- Mg3Hg3Se5Te [P3m1]: r2SCAN cell volume V 346.6 Å³, number of atoms in the cell 12
- Sr2ZrTaO6 [Fm-3m]: PET-OMat-S (machine-learned potential) unit cell volume (40 atoms) 560.4 Å³, volume per atom 14.01 Å³
- SrYSnSb3 [R-3m]: r2SCAN unit-cell volume (hexagonal axes, Z = 12) 2337 Å³
- β-Ni2P2O7: PBEsol conventional cell volume (22 atoms) 227.3 Å³
- BaSrRhGe [R3m]: r2SCAN unit cell volume (hexagonal axes, Z = 3) 423.4 Å³
- BaSr2Sn3O6 [C2]: r2SCAN unit cell volume (24 atoms) 424.8 Å³, volume per atom 17.70 Å³
- Nb2TaIrO8 [Imm2]: PET-OMat-S (machine-learned potential) unit-cell volume 287.1 Å³, number of formula units Z 2
- NiAs-type ScTe [P63/mmc]: PET-OMat-S (machine-learned potential) conventional cell volume (4 atoms) 103.9 Å³